DFT results

r²SCAN run on Pd-Cu-Au compound Pd2Cu5Au in I4/mmm finished: nearest-neighbour bond length d(Cu–Au) = 2.62 Å, Cu–Cu nearest-neighbor distance = 2.62 Å, nearest-neighbour bond length d(Pd–Cu) = 2.62 Å